When a monoclinic Cu₆Sn₅(100)/tetragonal hafnium oxide (100) junction, lattice match 2 is calculated with r2SCAN+rVV10, the shortest film–substrate distance is 2.11 Å and the interfacial dipole shift is 1.39 eV. We ran r2SCAN+rVV10 on Mn₂Te₃Se (Pm, #6) and found that its on-site magnetic moment m_Se is -0.14 μB. When BeO (P6₃/m, #176) is calculated with r²SCAN, the CBM effective mass is 0.66 m_0. We ran r2SCAN+rVV10 on Fr₃GaO₃ (C2/m, #12) and found that its ⟨V_Bader⟩(Fr) is 36.2 Å^3, its ⟨V_Bader⟩(Ga) is 9.7 Å^3 and its ⟨V_Bader⟩(O) is 17.8 Å^3. We ran r²SCAN on Li₄TiTcO₆ (C2, #5) and found that its magnitude of C_Q(Tc) is 3.10 MHz and its frequency of the uppermost Tc NQR line is 0.516 MHz. When Sn4Ge10SiC (P1) is calculated with GFN1-xTB (tight binding), the G_H is 25.41 GPa, the Young's modulus (Voigt–Reuss–Hill average) is 64.88 GPa, the ω_max(Γ) of the simulation cell is 564.7 cm^-1, the energy relative to the composition-weighted average of Sn₂Ge₅Si and Sn₂Ge₅C in their Cm forms is 9.779 meV/atom, the Voigt-Reuss-Hill Poisson ratio ν_VRH is 0.277 and the Vickers hardness (empirical model) is 3.836 GPa. When InP₀.₅As₀.₅/Al₀.₂₅In₀.₇₅As, pseudomorphic on InAs₀.₆₈₇₅P₀.₃₁₂₅(001) is calculated with HSE06+SOC, the barrier height for electrons going from InP0.5As0.5 to Al0.25In0.75As is 0.0952 eV, the barrier height for holes going from InP0.5As0.5 to Al0.25In0.75As is -0.0718 eV, the calculated band gap of InP0.5As0.5 is 0.761 eV and the calculated band gap of Al0.25In0.75As is 0.784 eV. When C₈H₁₀FNO (P1̄, #2) is calculated with rVV10, the E_f is -0.38 eV per atom.